Formula	Symmetry	Method	Result
rock-salt EuTe	-	r2SCAN+rVV10	nearest-neighbour bond length d(Eu–Te) 3.25 Å
tetragonal Zr4FeZn3	P4/mmm	r²SCAN	ρ_calc 7.14 g/cc
cubic V7Ru	Im-3m	PBEsol	bulk elastic modulus 220 GPa
orthorhombic Rh2Si	Pnma	r²SCAN	dimensionless electron–phonon coupling (EPC) strength λ 0.49; proportion of the total e-ph coupling strength λ carried by the three lowest-lying branches 18 %; SC transition temperature (Tc) 1.2 K; T_c (anisotropic) 1.4 K; McMillan T_c 1.3 K; superconducting transition temperature from the Allen–Dynes formula 1.3 K
orthorhombic CuCrTiSe4	Imma	r²SCAN	largest sphere-integrated spin magnetic moment 2.90 Bohr magnetons; E(best non-AM order) − E(best AM order) -34 meV per magnetic atom
trigonal Sc4In2O9	P-3c1	r²SCAN	rigidity modulus 81 GPa; Young's modulus (Y) 213 GPa
monoclinic RhSnAs	P21/c	r²SCAN	average Bader volume per Rh atom 18.6 Å3; average Bader volume per Sn atom 21.3 Å3; average Bader volume per As atom 20.2 Å3
orthorhombic YAuSnSe3	Pnma	r2SCAN+rVV10	average Bader volume per Y atom 15.3 Å3; average Bader volume per Au atom 27.0 Å3; average Bader volume per Sn atom 22.7 Å3; average Bader volume per Se atom 30.9 Å3